Task: estimate the PET-OMAD-S (machine-learned potential) result for tetragonal tungsten(VI) oxide (P4/ncc) (uniaxial ε_[110] = +3%, ε⊥ = 0) (remark: without LO-TO splitting).
Answer: ω_max(Γ) 1039 cm⁻¹

Q: What does DFT (r2SCAN) give for Sc4Cu2ZnGa (R-3m)?
A: The reflectance at a wavelength of 450 nm is 42 %, the reflectance at a wavelength of 550 nm is 43 %, the reflectance at a wavelength of 633 nm is 44 % and the reflectance at a wavelength of 650 nm is 44 %.

Q: What does r2SCAN+DMFT at 600 K with a fixed double counting give for Zr2TaNb2Mn6Fe2Al2 (I-4) (double counting: fixed, bands: r2scan, kelvin: 600)?
A: The share of the density of states projected onto magnetic ions at the poorer gap edge in dynamical mean-field theory (0 if there is no gap or a wide band sets it) is 0.00 %.

Task: estimate the r2SCAN+U result for tetragonal calcium manganate.
Answer: Ca-site Vzz -3.18 ×10²¹ V/m², asymmetry parameter η of the Ca EFG tensor 0.01, absolute value of eQV_zz/h at the calcium nucleus 3.14 MHz, Ca NQR frequency ν_NQR (highest line) 0.672 MHz, Mn-site Vzz 1.38 ×10²¹ V/m² and asymmetry parameter η of the Mn EFG tensor 0.47

Q: What does hybrid DFT (HSE06) give for an Ag vacancy in fischesserite (Ag3AuSe2)?
A: The (0/−1) acceptor level above the valence band is 0.04 eV and the (0/−1) acceptor level below the conduction band is 0.85 eV.

Task: estimate the r2SCAN+U result for LiFeV(PO4)2(OH)2 (P1).
Answer: DOS effective mass md* of the conduction band 5.9 m0, NC (300 K) 3.6e+20 cm⁻³, separation between the lowest conduction band and the next one of the same spin 0.14 eV, mh 9.0 m0, mdh* 7.0 m0 and NV (300 K) 4.6e+20 cm⁻³

Task: estimate the r2SCAN+rVV10 shifted to the HSE06 gap result for SrBi2SnS6 (R3).
Answer: ordinary-ray index of refraction at a wavelength of 589 nm 3.58 and refractive index along the c axis at 589 nm 3.48

Q: What does perturbation theory (r2SCAN) give for GaAlSb2 (P-4m2) (temperature: 300, bands: hse06, carriers: electrons, doping: 19)?
A: The optical dielectric constant (AMSET input) is 12.3.